First-principles data

crystal & symmetry & case & method & theoretical band gap [eV] \\
\hline
Mn5Pd & P-62m & - & DFT (r2SCAN) & 0.00 \\
C6H4ClNO2 & P1 & at 2 GPa & rVV10 & 2.89 \\
Au3B2 & Imma & on the lattice of Ir3B2 & DFT (r2SCAN) & 0.00 \\
RbZnAlAs2 & Cmme & - & hybrid DFT (HSE06) & 1.58 \\
orthorhombic Sr4In3Ge & Amm2 & - & DFT (r2SCAN) & 0.00 \\
La0.75Sc0.25VO4 & I41/amd & random alloy & hybrid DFT (HSE06) & 4.37 \\
orthorhombic KY2CuS4 & Cmcm & - & hybrid DFT (HSE06) & 1.94 \\
monoclinic BaPt2SnAs & P21/m & - & DFT (r2SCAN) & 0.00 \\